DFT results

crystal & symmetry & functional & result \\
\hline
BaCaF$_{2}$ & C2/m, monoclinic & SG4 & cell volume 206.2 Å³; number of atoms in the cell 8; volume per atom 25.78 Å³ \\
KGdS2 & R-3m & r2SCAN+rVV10 & cell volume (hexagonal axes) 312.7 Å³; number of atoms in the cell 12 \\
rock salt indium arsenide & - & PET-MAD-S 1.6 (machine-learned potential) & cell volume 183.9 Å³; number of atoms in the cell 8 \\
LaAgSb$_{2}$ & P4/nmm, tetragonal & r2SCAN+SOC & cell volume (8 atoms) 215.0 Å³ \\
Sc2Ir3Zn & P-3m1 & DFT-PBEsol & cell volume (Z = 1) 91.11 Å³ \\
YMoIBr$_{5}$ & F222, orthorhombic & DFT-r2SCAN & cell volume (64 atoms) 2912 Å³; volume per atom 45.50 Å³ \\
CaPt3B & Pm-3m & r2SCAN+rVV10 & cell volume (Z = 1) 77.70 Å³ \\
MgSn$_{2}$CdTe$_{4}$ & P2/m, monoclinic & PET-MAD-S 1.6 (machine-learned potential) & cell volume 239.2 Å³; number of atoms in the cell 8 \\